Computed values

## C40 CrSi2 (P6_222, #180)
r²SCAN with spin–orbit coupling results
remark: The undoped crystal's own electrons and holes change the coefficient by 10 μV/K or more up to 10¹⁹ per cm³ at 600 K and up to 10²⁰ at 900 K, and the second set's often at heavier doping and lower temperature too. Those values hang on the gap, and on giving electrons and holes the same relaxation time. HSE06 gives these bands a gap of 1.37 eV
Seebeck coefficient at zero doping and 300 K with 1/τ(E) ∝ DOS(E): -200 μV/K
Seebeck coefficient at zero doping and 600 K with 1/τ(E) ∝ DOS(E): -54 μV/K
Seebeck coefficient at zero doping and 900 K with 1/τ(E) ∝ DOS(E): 23 μV/K

## Sr2Ca2As2O (I4/mmm, #139)
HSE06 with spin–orbit coupling results
Seebeck coefficient at zero doping and 900 K with 1/τ(E) ∝ DOS(E): -852 μV/K

## Sr8Cu3In4N5 (Immm, #71)
r²SCAN with spin–orbit coupling results
remark: The undoped crystal's own electrons and holes change the coefficient by 10 μV/K or more up to 10²⁰ per cm³ at 300 K, up to 10²⁰ at 600 K and up to 10²¹ at 900 K, and the second set's often at heavier doping and lower temperature too. Those values, of which some even have their sign reversed, hang on the overlap, and on giving electrons and holes the same relaxation time. r2SCAN can close a real gap
Seebeck coefficient at zero doping and 300 K with 1/τ(E) ∝ DOS(E): -64 μV/K
Seebeck coefficient at zero doping and 600 K with 1/τ(E) ∝ DOS(E): -48 μV/K
Seebeck coefficient at zero doping and 900 K with 1/τ(E) ∝ DOS(E): -24 μV/K

## ZrSe5 (Cmcm, #63)
HSE06 with spin–orbit coupling results
Seebeck coefficient at zero doping and 300 K with 1/τ(E) ∝ DOS(E): 16 μV/K
Seebeck coefficient at zero doping and 600 K with 1/τ(E) ∝ DOS(E): 33 μV/K
Seebeck coefficient at zero doping and 900 K with 1/τ(E) ∝ DOS(E): 37 μV/K